| Crystal | Symmetry | Case | Method | Sb Mössbauer isomer shift with respect to InSb [mm/s] | Mössbauer quadrupole coupling of antimony [mm/s] | EFG V$_{zz}$ (Sb) [×10²¹ V/m²] | Asymmetry parameter of the electric field gradient at Sb |
|---|---|---|---|---|---|---|---|
| Sc5Sb3N | P63/mcm | 121Sb Mössbauer spectrum | r2SCAN | 1.44 | -4.79 | 10.9 | 0.85 |